Simulation summary

r2SCAN+rVV10 shifted to the HSE06 gap gives monoclinic InSbSe (Cm, No. 8) a long-wavelength limit of the optical refractive index n<sub>∞</sub> of 3.44, an electronic contribution to the dielectric constant of 11.8, a refractive index at 589 nm of 4.26, an optical anisotropy Δn in the long-wavelength limit of 0.293, a birefringence Δn at 589 nm of 0.592 and a direct absorption onset at α = 1 μm⁻¹ of 1.40 eV.

HSE06 gives GeRuSe (Pmn21) an electronic contribution to the dielectric constant of 16.3, a refraction index of 4.04, a birefringence magnitude of 0.437, an optical reflectivity at photon energies below E<sub>g</sub> of 0.364 and an electronic polarizability of 10.4 Å³ per formula unit.

r2SCAN+rVV10 predicts that monoclinic Sr<sub>3</sub>O<sub>2</sub>Cl<sub>2</sub> (C2/m, No. 12) has an energy separation ΔE to the next valence band of 0.35 eV.

LDA predicts that BaVMnP2 (I-4m2) has a DOS near E<sub>F</sub> (about ±0.2 eV) of 0.666 states/eV per atom, an electron spin polarization in an energy window around E<sub>F</sub> of -25.46 % and a maximum local spin moment of 1.426 μ_B.

r2SCAN predicts that CaPd12B4 (Im-3) has an abs. cross section per particle volume (small sphere in water, 400–700 nm) of 19 μm²/μm³ and an abs. cross section per particle volume (small sphere in water, 700–1350 nm) of 5.5 μm²/μm³.

HSE06 predicts that trigonal SrLaIr<sub>2</sub>Ga<sub>2</sub> (P-3m1, No. 164) has a DOS near E<sub>F</sub> (about ±0.4 eV) of 0.493 states/eV per atom.

MEAM (force field) predicts that B19 VPt (+1.6% uniaxial deformation along [010]) (remark: without LO-TO splitting) has a top zone-centre optical mode of 396 1/cm.

r2SCAN+U predicts that the (101) surface of MgV2O4 (I41/a) (ending in half a plane of V over Mg, from the bulk band edges) has a surface ionization energy of 3.45 eV.